Simulation summary

| Formula | Symmetry | System | Method | Averaged surface energy E_surf [J/m2] | Directionally averaged mean tensile surface stress f [N/m] |
|---|---|---|---|---|---|
| tetragonal AgCuIn2Se4(0 0 1) slab | #82 | half a plane of Se termination above CuIn and, on the other side, half a plane of Se termination above AgIn | r2SCAN+rVV10 | 0.75 | 0.7 |
| tetragonal MgHg4Se5(1 0 3) slab | #119 | Hg termination above Se, Hg, Se, Hg, Se and Mg and, on the other side, Se termination above Hg and Se | r2SCAN+rVV10 | 0.55 | 0.0 |